Computed values

NbS (space group #187) | HSE06 hybrid DFT | unit cell volume (Z = 1): 30.49 Å³ | volume per atom: 15.24 Å³
KLiHfTe₃ (space group #62) | r2SCAN meta-GGA | unit-cell volume (24 atoms): 761.5 Å³ | volume per atom: 31.73 Å³
RbCuMnF6 (space group P-1) | r2SCAN meta-GGA | conventional cell volume (18 atoms): 273.4 Å³ | volume per atom: 15.19 Å³
SrZn₅ (space group #216) | r2SCAN meta-GGA | unit cell volume: 447.4 Å³ | number of atoms in the cell: 24
ordered Sr₀.₅Ca₀.₅O (space group #166) | r2SCAN+rVV10 | volume of the unit cell (hexagonal axes, 24 atoms): 366.5 Å³
CaPtAl (space group #62) | r2SCAN meta-GGA | cell volume (12 atoms): 238.8 Å³
RuCoGeSi (space group Pmn21) | SevenNet-0 (machine-learned potential) | cell volume V: 107.8 Å³ | number of formula units Z: 2 | volume per atom: 13.48 Å³
hexagonal LiO (space group #194) | MACE-MPA-0 (machine-learned potential) | volume of the unit cell (8 atoms): 69.46 Å³